First-principles data

LaHI2 in R3m | rVV10 | volume of the unit cell (hexagonal axes, 12 atoms) 362.8 Å³
CsCuCl2 in R-3m | PBEsol (remark: doubtful: two programs disagree under PBEsol) | volume of the conventional unit cell (hexagonal axes) 532.1 Å³ | number of formula units Z 3
InBSb₂ in P3m1, trigonal | PBEsol | volume of the conventional unit cell (4 atoms) 101.2 Å³
AlAsO₄ in F4̄3m, cubic | PBE | unit cell volume 490.6 Å³ | number of formula units Z 4
NbCa₃LiN₄ in C2/c, monoclinic | r2SCAN | cell volume V 588.6 Å³ | number of formula units Z 4 | volume per atom 16.35 Å³
MgLiSb in P4/nmm, tetragonal | PBEsol | cell volume V (Z = 2) 126.7 Å³
TaHf₃C₄ in P4/mmm, tetragonal | PBE | cell volume V 97.33 Å³ | number of formula units Z 1
CuYTe₂ in P3̄m1, trigonal | PBEsol | unit-cell volume (Z = 1) 98.47 Å³
Y6Cu2AlIn3 in I4mm | HSE06 | unit-cell volume 583.5 Å³ | number of formula units Z 2 | volume per atom 24.31 Å³
cristobalite-like GeSe2 in I-42d | PBEsol | volume of the conventional unit cell (12 atoms) 322.0 Å³ | volume per atom 26.83 Å³
PbSe₂ in Pnnm, orthorhombic | SG4 | unit cell volume 184.8 Å³ | number of atoms in the cell 6
InGa6N7 in R3 | r2SCAN | volume of the unit cell (hexagonal axes, Z = 3) 500.0 Å³ | volume per atom 11.90 Å³
MgBeTe2 in I-42d | r2SCAN | unit-cell volume (Z = 4) 444.2 Å³
Al₄CdAs₂S₄ in C222, orthorhombic | r2SCAN+rVV10 | cell volume V 495.2 Å³ | number of atoms in the cell 22
Fe₃LaSr₂O₉ in P3̄c1, trigonal | r2SCAN+U | unit cell volume 349.2 Å³ | number of atoms in the cell 30
V₂BaH₅O in I4₁md, tetragonal | r2SCAN | volume of the conventional unit cell 403.6 Å³ | number of formula units Z 4
Ge₂SiN₄ in I4̄2d, tetragonal | PET-OMAD-S (machine-learned potential) | unit cell volume (Z = 4) 299.9 Å³
Cr₂Zr₂HfN₅ in C2/m, monoclinic | PET-OMat-S (machine-learned potential) | cell volume V (Z = 2) 217.8 Å³
GeIn2S2Te2 in I-4m2 | PBEsol | volume of the unit cell (Z = 2) 347.4 Å³
γ-Cu3Sn in Fm-3m | PBEsol | cell volume 221.9 Å³ | number of formula units Z 4
BiRhSe in P2₁3, cubic | HSE06 | unit cell volume (12 atoms) 249.1 Å³ | volume per atom 20.76 Å³
Sn₂AuPd₃ in P3̄m1, trigonal | PW91 | volume of the unit cell (Z = 1) 108.6 Å³
AlGaY₂P₄ in Cm, monoclinic | PBEsol | volume of the conventional unit cell 402.4 Å³ | number of formula units Z 2 | volume per atom 25.15 Å³
CuCaH₃ in Pm3̄m, cubic | PBEsol | cell volume V (Z = 1) 45.30 Å³
FeNiC2O6 in R-3 | CHGNet 0.3.0 (machine-learned potential) | volume of the unit cell (hexagonal axes) 293.0 Å³ | number of atoms in the cell 30
stishovite (SiO2) in P42/mnm | LDA | unit cell volume (Z = 2) 46.05 Å³
WNBr3 in P-1 | r2SCAN+rVV10 | conventional cell volume (20 atoms) 552.2 Å³
MoSTe in Cm | PET-OMat-S+D3(BJ) (machine-learned potential) | cell volume (18 atoms) 378.9 Å³
ordered W₀.₅Mo₀.₅ in Cmme, orthorhombic | PBEsol | unit cell volume (8 atoms) 124.1 Å³
In₂HgS₂ in P3̄m1, trigonal | r2SCAN+rVV10 | volume of the unit cell 276.2 Å³ | number of formula units Z 2
rocksalt KF | PET-OMAD-S (machine-learned potential) | volume of the unit cell (Z = 4) 149.7 Å³
WCr2Al in Imm2 | r2SCAN | cell volume 110.3 Å³ | number of formula units Z 2 | volume per atom 13.79 Å³